When Mg₈Ir₂MnCu (P422) is calculated with LAK (remark: not the ground state), the magnetic moment is 4.72 μB per formula unit.
We ran PBEsol+SOC on BaNiZnF₆ (P312) (remark: another spin order may be lower) and found that its magnetic moment is 2.00 μB per formula unit.
We ran r2SCAN+rVV10 on La₈Ir₃Te₄Se (R3̄m) and found that its magnetic moment is 0.71 μB per formula unit.
When DyAgSe₂ (R3̄m) is calculated with PBEsol+U+SOC (remark: another spin order may be lower), the magnetic moment is 4.91 μB per formula unit.
We ran DFT-PBEsol on thortveitite-type copper pyroarsenate (remark: not the ground state) and found that its magnetic moment is 1.77 μB per formula unit.
When Mg₃MoN₄ (Fmm2) is calculated with DFT-r2SCAN, the magnetic moment is 0.00 μB per formula unit.
When 3R-TaSe2 (R3m) is calculated with r2SCAN+rVV10, the magnetic moment is 0.00 μB per formula unit.
When TiCoGe (P6̄2m) is calculated with DFT (LDA), the magnetic moment is 0.18 μB per formula unit.
We ran DFT-HSE06 on CaSiO3 (I41/a) and found that its magnetic moment is 0.00 μB per formula unit.
We ran DFT-HSE06 on MnRhCoAl (F4̄3m) (remark: other calculations of this phase find no net moment) and found that its magnetic moment is 4.97 μB per formula unit.
When TiAlCo₄ (F4̄3m) is calculated with DFT (LDA), the magnetic moment is 0.00 μB per formula unit.
When SrPdIn₃ (I4mm) is calculated with DFT-r2SCAN, the magnetic moment is 0.00 μB per formula unit.
When Ba₆PdAu (R3̄) is calculated with DFT-r2SCAN, the magnetic moment is 0.58 μB per formula unit.
We ran HSE06+D3 on C₆H₁₄Cl₄CoP₂ (P2₁/c) (remark: another spin order may be lower) and found that its magnetic moment is 3.00 μB per formula unit.
We ran DFT-r2SCAN on zinc aluminum selenide (I4₁22) and found that its magnetic moment is 0.00 μB per formula unit.
When Ni2V2O7 (C2/c) is calculated with DFT-HSE06, the magnetic moment is 0.00 μB per formula unit.